First-principles data

| formula | space group | theory | result |
|---|---|---|---|
| pyrite-type magnesium ditelluride (MgTe2) | - | r²SCAN | average linear CTE at 300 K 13.99 ppm/°C; mean Gruneisen parameter ⟨γ⟩ (300 K) 1.303; Cp(300 K) 73.05 J/(mol K); absolute entropy at 298.15 K 120.39 J/(mol K) |
| Ba2CoMoO6 | Fm-3m | r²SCAN+U | vibrational entropy S_vib at T = 50 K 17 J/(mol K); vibrational entropy S_vib at T = 100 K 63 J/(mol K); vibrational entropy S_vib at T = 200 K 156 J/(mol K); vibrational entropy S_vib at T = 298 K 231 J/(mol K); vibrational entropy S_vib at T = 600 K 386 J/(mol K); vibrational entropy S_vib at T = 1000 K 509 J/(mol K) |
| MoO2Te | P-1 | r²SCAN+U | vibrational entropy S_vib at T = 50 K 10.0 J/(mol K); vibrational entropy S_vib at T = 100 K 30.8 J/(mol K); vibrational entropy S_vib at T = 200 K 69.6 J/(mol K); vibrational entropy S_vib at T = 298 K 100.4 J/(mol K); vibrational entropy S_vib at T = 600 K 163.6 J/(mol K); vibrational entropy S_vib at T = 1000 K 213.2 J/(mol K) |
| LiCaRuGa3 | R3m | PBEsol+DMFT | γ 12.378 mJ/(mol K²) |
| Ca8AuGa2 | C2/m | r²SCAN | energy above the convex hull 26 meV per atom; energy of cohesion 2.73 eV per atom; DOS at EF 0.55 per eV per atom; γ_bare 14.3 mJ/(mol K²); mass per unit volume 3.25 g/cm³; spin-orbit-corrected formation energy per atom -0.395 eV per atom |
| YRh3B2 | P6/mmm | r²SCAN | vibrational entropy S_vib at T = 50 K 16.2 J/(mol K); vibrational entropy S_vib at T = 100 K 52.8 J/(mol K); vibrational entropy S_vib at T = 200 K 117.6 J/(mol K); vibrational entropy S_vib at T = 298 K 166.2 J/(mol K); vibrational entropy S_vib at T = 600 K 262.8 J/(mol K); vibrational entropy S_vib at T = 1000 K 337.2 J/(mol K) |
| Sr4Rh | Fdd2 | r²SCAN | energy above the convex hull 1 meV per atom; energy of cohesion 2.69 eV per atom; DOS at EF 0.62 per eV per atom; γ_bare 7.25 mJ/(mol K²); mass per unit volume 3.38 g/cm³ |
| Mn2WAl | Fm-3m | r²SCAN | energy above the convex hull 93 meV per atom; energy of cohesion 4.58 eV per atom; DOS at EF 0.38 per eV per atom; γ_bare 3.56 mJ/(mol K²); mass per unit volume 9.34 g/cm³; spin-orbit-corrected formation energy per atom -0.070 eV per atom |
| RhPtZnIn | Pmmm | PBEsol+DMFT | γ 2.560 mJ/(mol K²) |
| Cs2AgCl3 | Pnma | r²SCAN+rVV10 | isochoric heat capacity CV at T = 50 K 85.2 J/(mol K); isochoric heat capacity CV at T = 100 K 123.6 J/(mol K); isochoric heat capacity CV at T = 200 K 142.2 J/(mol K); isochoric heat capacity CV at T = 298 K 145.8 J/(mol K); isochoric heat capacity CV at T = 600 K 148.8 J/(mol K); isochoric heat capacity CV at T = 1000 K 149.4 J/(mol K) |
| CaRu2C2 | Fddd | r²SCAN | energy above the convex hull 6 meV per atom; energy of cohesion 6.12 eV per atom; DOS at EF 0.16 per eV per atom; γ_bare 1.90 mJ/(mol K²); mass per unit volume 6.58 g/cm³ |
| 3R-MoTe2 | R3m | r²SCAN+rVV10 | isochoric heat capacity CV at T = 50 K 23.7 J/(mol K); isochoric heat capacity CV at T = 100 K 48.9 J/(mol K); isochoric heat capacity CV at T = 200 K 66.3 J/(mol K); isochoric heat capacity CV at T = 298 K 70.8 J/(mol K); isochoric heat capacity CV at T = 600 K 73.8 J/(mol K); isochoric heat capacity CV at T = 1000 K 74.4 J/(mol K) |